Simulation summary

Within r²SCAN, LaPd₃In₆ [Pmmn] is found to have a total magnetic moment per formula unit of 0.00 μB.
Mg2MnGaO5 [Ima2] was studied in PBE+U, where its total magnetic moment per formula unit equals 0.00 μB.
Within r²SCAN+U, YbVO3 [P-1] is found to have a total magnetic moment per formula unit of 1.0 μB.
ZnAlBS4 [I-4] was studied in r²SCAN+rVV10, where its total magnetic moment per formula unit equals 0.00 μB.
ZnMo₃S₄ [P1] was studied in r²SCAN, where its total magnetic moment per formula unit equals 0.00 μB.
Cd₂MnI₆ [P-31m] was studied in LDA (remark: other calculations of this phase find no net moment), where its total magnetic moment per formula unit equals 5.00 μB.
zinc tungsten oxide [C2/m] was studied in r²SCAN, where its total magnetic moment per formula unit equals 0.00 μB.
Within HISS, Ba₂Al₃FeO₈ [P3] is found to have a total magnetic moment per formula unit of 5.00 μB.
CaTc₄P₂ [Cmmm] was studied in r²SCAN, where its total magnetic moment per formula unit equals 0.00 μB.
layered perovskite Sr₂VO₄ was studied in revPBE (remark: other calculations of this phase find no net moment), where its total magnetic moment per formula unit equals 0.86 μB.
rock-salt tin(II) sulfide [Fm-3m] was studied in optB86b-vdW, where its total magnetic moment per formula unit equals 0.00 μB.
ZrCrPt₆ [P4/mmm] was studied in BEEF-vdW (remark: other calculations of this phase find no net moment), where its total magnetic moment per formula unit equals 2.99 μB.
Within HSE06, Li₁₁Sr₄Ca₄CuP₄N₁₆ [P1] is found to have a total magnetic moment per formula unit of 0.00 μB.
Co₃Cu₅ [Pmm2] was studied in r²SCAN (remark: another spin order may be lower), where its total magnetic moment per formula unit equals 5.45 μB.
Sr₂ZnSi [P2₁/m] was studied in r²SCAN, where its total magnetic moment per formula unit equals 0.00 μB.
Ba₃MgTe₂S₃ [P6₃/m] was studied in r²SCAN+rVV10, where its total magnetic moment per formula unit equals 0.00 μB.